Mg₀.₆₂₅Cd₀.₃₇₅GeAs₂ [I-42d], random substitutional alloy | r²SCAN+rVV10 | mean atomic volume: 24.6 Å³ per atom